Calculated properties

At the r2SCAN0 level, Ba9Ca17MgO27 in P3m1 shows a formation enthalpy of -2.94 eV/atom.

At the r2SCAN level, OsCd₂Na₃O₆ in #12 shows a zz component of the Cd electric-field-gradient tensor in its principal axis system of 6.75 ×10²¹ V/m² and an EFG asymmetry parameter η at the Cd site of 0.27.

According to r2SCAN+rVV10, MgCrO₄·11H₂O in #2 has an average electron effective mass of 23.00 m0.

According to r2SCAN+rVV10, Sr₃Sb₄ in #43 has a C11 of 60.2 GPa, a C12 of 23.0 GPa, a C13 of 18.3 GPa, a C22 of 68.1 GPa, a C23 of 18.3 GPa and a C33 of 61.5 GPa.

At the r2SCAN level, Pd₂Rh₃Ta₃ in #47 shows a zz component of the Pd electric-field-gradient tensor in its principal axis system of 4.11 ×10²¹ V/m², an EFG asymmetry parameter η at the Pd site of 0.68, a Pd NQCC (absolute value) of 65.6 MHz and a highest ν_NQR(Pd) of 18.3 MHz.

According to r2SCAN+U+rVV10, K2MoO3(C2O4)·H2O in P21/c has a density of states effective mass for electrons of 11 m0, an effective density of states in the conduction band at room temperature of 8.8e+20 cm^-3, an energy separation between the two lowest conduction bands of 0.00 eV, a valence-band hole effective mass of 34 m0, a density of states effective mass of holes of 19 m0 and a N_V (300 K) of 2e+21 cm^-3.

At the r2SCAN+rVV10 level, La₄NaSe₅ in #87 shows a ratio of absorption cross-section to particle volume for a small sphere suspended in water at wavelengths of 400 to 700 nm of 13 μm²/μm³ and a ratio of absorption cross-section to particle volume for a small sphere suspended in water at wavelengths of 700 to 1350 nm of 27 μm²/μm³.

At the r2SCAN+rVV10 with HSE06 band edges level, a H interstitial in Hg₂PBrCl in #12 (in the growth that favours it most) shows a defect formation enthalpy with the Fermi energy at midgap of 1.07 eV.